{"formula": "PbGeO3", "sg": "R32, rhombohedral", "xc": "PBE", "volume of the conventional unit cell (hexagonal axes) [Å³]": 404.2, "number of formula units Z": 6}
{"formula": "Ta2NbO6", "sg": "P42/mnm, tetragonal", "xc": "r2SCAN", "volume of the conventional unit cell (Z = 2) [Å³]": 212.6}